AuIn4PdSr2 in Amm2, orthorhombic was studied in r²SCAN, where its intraband plasma frequency equals 4.27 eV, its root-mean-square Fermi velocity equals 6.79 ×10⁵ m/s, its resistivity–mean free path product (ρλ) equals 19.8 ×10⁻¹⁶ Ω m², its minimum plasma frequency equals 3.88 eV, its ωp,max equals 4.46 eV and its best-axis ρλ equals 17.8 ×10⁻¹⁶ Ω m².

Within r²SCAN, Ga6Tb in P4/nbm, tetragonal is found to have an intraband plasma frequency of 4.54 eV, a root-mean-square Fermi velocity of 10.8 ×10⁵ m/s, a resistivity–mean free path product (ρλ) of 27.2 ×10⁻¹⁶ Ω m², a minimum plasma frequency of 2.79 eV, an ωp,max of 5.20 eV and a best-axis ρλ of 21.4 ×10⁻¹⁶ Ω m².

Within r²SCAN, FeCo in Cmmm is found to have an intraband plasma frequency of 6.94 eV, a root-mean-square Fermi velocity of 6.51 ×10⁵ m/s, a resistivity–mean free path product (ρλ) of 8.54 ×10⁻¹⁶ Ω m², a minimum plasma frequency of 6.58 eV, an ωp,max of 7.23 eV and a best-axis ρλ of 8.23 ×10⁻¹⁶ Ω m².

Within r2SCAN+rVV10, La6SiTe5 in C2/m is found to have an intraband plasma frequency of 3.36 eV, a root-mean-square Fermi velocity of 5.31 ×10⁵ m/s, a resistivity–mean free path product (ρλ) of 24.0 ×10⁻¹⁶ Ω m², a minimum plasma frequency of 3.25 eV, an ωp,max of 3.43 eV and a best-axis ρλ of 22.8 ×10⁻¹⁶ Ω m².